Crystal, Symmetry, Method, Remark, Result
ordered Al0.75In0.25N, Pm-3m, PBE, -, volume of the conventional unit cell (8 atoms) 79.57 Å³
HfTi2W2N5, R3m, SevenNet-l3i5 (machine-learned potential), doubtful: it relaxed to a cell whose proportions differ from the given one's by over 8%, "volume of the conventional unit cell (hexagonal axes, 30 atoms) 311.8 Å³"